Simulation summary

Compound  Space group  System  Functional  Position of filled surface states above the valence band edge [eV]  Mean tensile surface stress (τ_11 + τ_22)/2 [N/m]
CaFeOSe  Cmc21  (010) surface, ending in Ca over Se  DFT (r2SCAN)  0.29  0.2